{"formula": "Cs3AuGe4", "sg": "#59", "xc": "r2SCAN+rVV10", "elongation of the crystal's equilibrium form": 1.588, "flatness of the Wulff polyhedron": 1.01, "proportion of the equilibrium particle surface occupied by the dominant facet type [%]": 40, "mean specific surface energy of the Wulff polyhedron [J/m²]": 0.36, "formation energy of a 5 nm nanoparticle [eV atom⁻¹]": -0.236, "sphericity Ψ of the equilibrium particle shape": 0.91}
{"formula": "Mo8Cr", "sg": "I4/mmm", "xc": "r2SCAN", "elongation of the crystal's equilibrium form": 1, "flatness of the Wulff polyhedron": 1.02, "mean specific surface energy of the Wulff polyhedron [J/m²]": 3.05, "formation energy of a 5 nm nanoparticle [eV atom⁻¹]": 0.430}